DFT results

[PET-OMat-S (machine-learned potential)] orthorhombic BaCr3O4 (Cmmm) (remark: not the ground state): cell volume = 265.4 Å³, number of formula units Z = 2
[MACE-MPA-0 (machine-learned potential)] trigonal Sc2O (P-3m1): cell volume = 46.29 Å³, number of atoms in the cell = 3, volume per atom = 15.43 Å³
[r²SCAN] tetragonal Tb13Cr3Ge2Te12 (P4mm): cell volume = 815.4 Å³, number of formula units Z = 1
[GGA-PBEsol] tetragonal LaSb2B2N (I4/mmm): cell volume (Z = 2) = 214.6 Å³